Calculated properties

## tetragonal PbTiO$_{3}$(100)/cubic BaZrO$_{3}$(110) junction
r²SCAN+rVV10 with HSE06 band edges results
hole barrier from PbTiO$_{3}$ into BaZrO$_{3}$: 0.65 eV
electron barrier from BaZrO$_{3}$ into PbTiO$_{3}$: -1.17 eV

## trigonal GaPO$_{4}$(0001)/hexagonal BN(0001) junction
r²SCAN+rVV10 with HSE06 band edges results
hole barrier from GaPO$_{4}$ into BN: -2.14 eV
electron barrier from BN into GaPO$_{4}$: -0.946 eV